First-principles data

At the HSE06 level, Y6RuO12 (R-3, no. 148) shows a smallest eigenvalue of the electron effective-mass tensor of 3.6 m0, a m_e* (heaviest direction) of 4.1 m0, an electron DOS effective mass of 2.6 m0, a N_c at 300 K of 1.1e+20 cm⁻³, a valence-band hole effective mass of 3.1 m0 and a smallest principal hole effective mass of 2.8 m0.